With PBEsol, we obtain for Ti₃NbN₂ in Imma a cell volume V (Z = 4) of 296.8 Å³ and a volume per atom of 12.37 Å³.
With PBE, we obtain for Gd(NO3)(OH)2 in P21 a cell volume V (Z = 2) of 192.4 Å³ and a volume per atom of 10.69 Å³.
Calculations on HfZr₃S₂Se₆ in Pm with PET-MAD-S 1.6+D3(BJ) (machine-learned potential) yield a cell volume V of 297.2 Å³ and a number of formula units Z of 1.
With PET-OMat-S (machine-learned potential), we obtain for Co₃PdNi₃ in R3 a cell volume V (hexagonal axes, Z = 3) of 241.6 Å³ and a volume per atom of 11.50 Å³.
With SCAN, we obtain for InGaAl₂P₄ in I4̄ a cell volume V (16 atoms) of 343.9 Å³.
Calculations on NbSi5C3Ge3 in P3m1 with GFN1-xTB (tight binding) yield a cell volume V (12 atoms) of 198.4 Å³ and a volume per atom of 16.53 Å³.
Calculations on CaTl₂Po₄ in I4/mmm with PBEsol yield a cell volume V (Z = 2) of 485.8 Å³.
With LDA, we obtain for Sr2Si5N8 in Pmn21 a cell volume V of 355.5 Å³ and a number of atoms in the cell of 30.